First-principles data

Formula & Functional & Remark & Result \\
\hline
P42/nmc HfO2(100) on Fd-3m ZnRh2O4(110) & r2SCAN+rVV10 & - & work of separation 2.94 J/m²; shortest distance across 1.93 Å; interface dipole -2.05 eV \\
cubic GaSb(100)/rhombohedral Ag3AsS3(11-20) & r2SCAN+rVV10 & - & work of separation 0.889 J/m²; shortest distance across 2.32 Å; interface dipole -0.300 eV \\
cubic YB12(110)/rhombohedral GaF3(01-12) & r2SCAN+rVV10 & this method failed a lab check: work of separation & work of separation 1.30 J/m² \\
P42/mnm FeGa3(111) on P63/mmc WSe2(0001) & r2SCAN+rVV10 & - & work of separation 0.59 J/m²; shortest distance across 2.62 Å; interface dipole 0.18 eV \\
R-3c Zr3O(0001) on Pmc21 AlGaN2(100) [wurtzite (11-20)] & r2SCAN+rVV10 & this method failed a lab check: work of separation & work of separation 3.55 J/m² \\
hexagonal NiAs(10-10)/cubic Pd16S7(110) & r2SCAN+rVV10 & - & work of separation 2.24 J/m²; shortest distance across 2.39 Å \\
tetragonal BaNb4O6(001)/orthorhombic RuAs2(101) & r2SCAN+rVV10 & this method failed a lab check: work of separation & work of separation 1.33 J/m² \\
cubic Cu3Au(110)/cubic YNiSb(110) & r2SCAN+rVV10 & this method failed a lab check: work of separation & work of separation 2.51 J/m² \\
tetragonal CuAlSe2(110)/cubic Cu3TaS4(110) & r2SCAN+rVV10 & - & work of separation 0.733 J/m²; shortest distance across 2.28 Å; interface dipole 0.429 eV \\
cubic ZnTe(111)A/hexagonal MoS2(0001), fit 2 & r2SCAN+rVV10 & - & work of separation 0.320 J/m²; shortest distance across 3.14 Å; interface dipole 0.000942 eV \\
tetragonal La2O2Te(103)/cubic InAs(110) & r2SCAN+rVV10 & - & work of separation 0.623 J/m²; shortest distance across 2.23 Å; interface dipole -0.996 eV \\
Fm-3m TaC(100) on Fm-3m Co(100) & r2SCAN+rVV10 & - & work of separation 2.93 J/m²; shortest distance across 2.00 Å; contact potential -0.86 eV \\